Calculated properties

Calculations on tetragonal Fe4Co4Ni5 [I4/m, No. 87] with r2SCAN meta-GGA yield a log moment slope with log volume of 0.48 and a hydrostatic bulk modulus of 202 GPa.

With r2SCAN meta-GGA, we obtain for EuMg2 [P63/mmc] a log moment slope with log volume of 0.02 and a hydrostatic bulk modulus of 28.8 GPa.

With r2SCAN meta-GGA, we obtain for orthorhombic Mn3C2 [Pnma, No. 62] a log moment slope with log volume of 1.70 and a hydrostatic bulk modulus of 176 GPa.

Calculations on tetragonal ScVGe [I4/mmm, No. 139] with r2SCAN meta-GGA yield a log moment slope with log volume of 1.41 and a hydrostatic bulk modulus of 95.3 GPa.